Simulation summary

| crystal | symmetry | theory | result |
|---|---|---|---|
| GdTaO4 (gadolinium orthotantalate) | P2/c | r2SCAN meta-GGA | distance between the nearest tantalum and oxygen atoms 1.87 Å; distance between the nearest gadolinium and oxygen atoms 2.32 Å |
| ordered BaCu2Sn0.5Ge1.5 | P-4m2 | r2SCAN meta-GGA | distance between the nearest copper and germanium atoms 2.53 Å; distance between the nearest copper and tin atoms 2.65 Å; distance between the nearest barium and copper atoms 3.36 Å |
| Sr2Ag2BiAs | P-6m2 | r2SCAN+rVV10 | distance between the nearest silver and arsenic atoms 2.72 Å; distance between the nearest silver and bismuth atoms 2.72 Å; distance between the nearest strontium and silver atoms 3.38 Å |
| SrNiIrSn2 | I-4m2 | r2SCAN meta-GGA | distance between the nearest iridium and tin atoms 2.58 Å; distance between the nearest nickel and tin atoms 2.58 Å; distance between the nearest strontium and tin atoms 3.47 Å |
| RaSeCl | Immm | r2SCAN+rVV10 | Se–Se nearest-neighbor distance 2.42 Å; distance between the nearest radium and chlorine atoms 3.20 Å |
| Sc8CN3S4 | R-3m | r2SCAN meta-GGA | distance between the nearest scandium and carbon atoms 2.29 Å; distance between the nearest scandium and nitrogen atoms 2.29 Å; distance between the nearest scandium and sulfur atoms 2.60 Å |
| zircon-type scandium orthoarsenate | I4_1/amd | r2SCAN meta-GGA | distance between the nearest arsenic and oxygen atoms 1.68 Å; distance between the nearest scandium and oxygen atoms 2.15 Å |
| Co(C4H6N8)(N3)2 | P-1 | r2SCAN+rVV10 | distance between the nearest carbon and hydrogen atoms 1.08 Å; N–N nearest-neighbor distance 1.17 Å; distance between the nearest carbon and nitrogen atoms 1.32 Å; distance between the nearest cobalt and nitrogen atoms 2.09 Å |
| ordered SrIn0.8Al0.2 | P4/mmm | r2SCAN meta-GGA | distance between the nearest strontium and aluminum atoms 3.45 Å; distance between the nearest strontium and indium atoms 3.50 Å |
| EuNiH3 | Pm-3m | r2SCAN meta-GGA | distance between the nearest nickel and hydrogen atoms 1.80 Å; distance between the nearest europium and hydrogen atoms 2.55 Å |
| Mg3Ag3In2 | Pmmn | r2SCAN meta-GGA | distance between the nearest magnesium and silver atoms 2.92 Å; distance between the nearest silver and indium atoms 2.97 Å |
| Ba2GaAsTe5 | Cmc2_1 | r2SCAN+rVV10 | distance between the nearest gallium and tellurium atoms 2.60 Å; distance between the nearest arsenic and tellurium atoms 2.67 Å; distance between the nearest barium and tellurium atoms 3.43 Å |
| HfNiCuIn | P-3m1 | r2SCAN meta-GGA | distance between the nearest nickel and copper atoms 2.49 Å; distance between the nearest nickel and indium atoms 2.59 Å; distance between the nearest copper and indium atoms 2.61 Å; distance between the nearest hafnium and nickel atoms 2.63 Å |
| Cs2MgGeBr6 | Fm-3m | r2SCAN+rVV10 | distance between the nearest magnesium and bromine atoms 2.67 Å; distance between the nearest germanium and bromine atoms 2.77 Å; distance between the nearest cesium and bromine atoms 3.84 Å |
| NbNiAu | C2/m | r2SCAN meta-GGA | distance between the nearest niobium and nickel atoms 2.57 Å; distance between the nearest nickel and gold atoms 2.71 Å |
| CuSnTe2 | P2/m | r2SCAN+rVV10 | distance between the nearest copper and tellurium atoms 2.54 Å; distance between the nearest tin and tellurium atoms 3.01 Å |